First-principles data

KGdCu2F8 [I422, No. 97] / r2SCAN / net spin moment: 0.00 μB/atom
Sr2IrH5 [I4mm] / r2SCAN / net spin moment: 0.00 μB/atom
(As4S4)(SI2) [P1, No. 1] / r2SCAN+D4 / net spin moment: 0.00 μB/atom
ZnSiSb2 [I-42d] / r2SCAN+rVV10 / net spin moment: 0.00 μB/atom